DFT results

| formula | space group | theory | result |
|---|---|---|---|
| rock salt HfN | Fm$\bar{3}$m | PW91 | volume of the unit cell (8 atoms) 93.48 Å³; volume per atom 11.69 Å³ |
| EuAmZr2O7 | Imma | DFT-r2SCAN | volume of the unit cell (44 atoms) 600.6 Å³ |
| tetragonal Sc$_{2}$Zr$_{2}$As$_{3}$S | P4/mmm | DFT-r2SCAN | volume of the unit cell (8 atoms) 158.2 Å³ |
| LiSn4Se8 | F-43m | r2SCAN+rVV10 | volume of the unit cell (52 atoms) 1336 Å³ |
| tetragonal LaYAuZn | P4mm | DFT-PBEsol | volume of the unit cell 94.64 Å³; number of atoms in the cell 4 |
| tetragonal Na$_{4}$MgTe$_{2}$Cl$_{2}$ | I4/mmm | DFT-r2SCAN | volume of the unit cell (Z = 2) 462.1 Å³ |
| tetragonal TlCuI$_{2}$ | I$\bar{4}$m2 | HSE06+D3 | volume of the unit cell 247.4 Å³; number of formula units Z 2 |
| HfSi2 | P6/mmm | rev-vdW-DF2 | volume of the unit cell (Z = 1) 48.82 Å³; volume per atom 16.27 Å³ |